Calculated properties

DFT-r2SCAN gives Ru2Pt3 (space group R-3m, rhombohedral) (+2.4% biaxial strain in the (0001) plane, other dimensions held) a frequency of the lowest Γ-point optical mode (negative values denote imaginary frequencies) of 47.01 cm^-1.

SevenNet-l3i5 (machine-learned potential) gives BaAu2Ga (space group R-3m) a frequency of the lowest Γ-point optical mode (negative values denote imaginary frequencies) of 52.41 cm^-1.